First-principles data

DFT-r2SCAN predicts that BaMg$_2$Ag$_2$In$_2$ (R-3m, no. 166) has a λ$_{dip}$ (reflectance) of 600 nm and a reflectance R(λ$_{dip}$) of 46 %. DFT-r2SCAN predicts that Y$_2$IrInC (P4/mmm, no. 123) has a λ$_{dip}$ (reflectance) of 500 nm and a reflectance R(λ$_{dip}$) of 44 %. DFT-r2SCAN predicts that Sr$_2$Au$_6$Ge$_3$ (P-62m, no. 189) has a λ$_{dip}$ (reflectance) of 430 nm and a reflectance R(λ$_{dip}$) of 41 %. DFT-r2SCAN gives CaNi2SiAs (I4mm) a λ$_{dip}$ (reflectance) of 600 nm and a reflectance R(λ$_{dip}$) of 34 %. DFT-r2SCAN predicts that MgZr$_3$ (I4/mmm, no. 139) has a λ$_{dip}$ (reflectance) of 440 nm and a reflectance R(λ$_{dip}$) of 54 %. DFT-r2SCAN predicts that GaAlGe (F-43m, no. 216) has a λ$_{dip}$ (reflectance) of 700 nm and a reflectance R(λ$_{dip}$) of 85 %. DFT-r2SCAN predicts that YAl$_4$Sn (F-43m, no. 216) has a λ$_{dip}$ (reflectance) of 460 nm and a reflectance R(λ$_{dip}$) of 70 %. DFT-r2SCAN gives SrCoRuAs$_2$ (I-4m2, no. 119) a λ$_{dip}$ (reflectance) of 410 nm and a reflectance R(λ$_{dip}$) of 33 %. DFT-r2SCAN predicts that BaPtGeSi2 (I4mm) has a λ$_{dip}$ (reflectance) of 570 nm and a reflectance R(λ$_{dip}$) of 44 %. DFT-r2SCAN gives Sc$_4$Pt$_2$CuZn (R-3m, no. 166) a λ$_{dip}$ (reflectance) of 460 nm and a reflectance R(λ$_{dip}$) of 25 %. DFT-r2SCAN predicts that YSc$_2$Rh (Immm, no. 71) has a λ$_{dip}$ (reflectance) of 400 nm and a reflectance R(λ$_{dip}$) of 40 %. DFT-r2SCAN predicts that Y$_2$AsO (Pmmn, no. 59) has a λ$_{dip}$ (reflectance) of 720 nm and a reflectance R(λ$_{dip}$) of 23 %. DFT-r2SCAN predicts that Sr$_4$Cu$_3$Ga (Pmm2, no. 25) has a λ$_{dip}$ (reflectance) of 420 nm and a reflectance R(λ$_{dip}$) of 37 %. DFT-r2SCAN predicts that Hf$_5$SnSb$_2$ (I4/mcm, no. 140) has a λ$_{dip}$ (reflectance) of 400 nm and a reflectance R(λ$_{dip}$) of 40 %. DFT-r2SCAN predicts that Hf$_3$Au$_4$Ge$_2$ (P-62m, no. 189) has a λ$_{dip}$ (reflectance) of 600 nm and a reflectance R(λ$_{dip}$) of 45 %. DFT-r2SCAN gives Sc$_6$InBi (P4/mmm, no. 123) a λ$_{dip}$ (reflectance) of 480 nm and a reflectance R(λ$_{dip}$) of 39 %.